Calculated properties

tetragonal Co₂PdPt₅ (space group I4/mmm, #139) was studied in GGA-PBEsol, where its volume of the unit cell equals 223.7 Å³ and its number of formula units Z equals 2.
trigonal Ta₅Mo (space group P3̄m1, #164) was studied in BEEF-vdW, where its unit cell volume (Z = 1) equals 107.4 Å³ and its volume per atom equals 17.89 Å³.
trigonal NaCu₄SO₃ (space group P3m1, #156) was studied in GGA-PBEsol, where its unit cell volume equals 110.0 Å³ and its number of formula units Z equals 1.
tetragonal Sr₂MnO₂Cl₂ (space group I4/mmm, #139) was studied in rVV10, where its unit cell volume (Z = 2) equals 257.2 Å³.